C20H18 (C2), +3.6% equibiaxial strain in (001) by HSE06+D3 => theoretical energy band gap 4.0 eV
Pnma CoB(210) on R-3 BiI3(01-12) by r2SCAN+rVV10 with HSE06 band edges (remark: this method failed a lab check: a barrier's change between two metals on one substrate) => Schottky barrier Φp 1.56 eV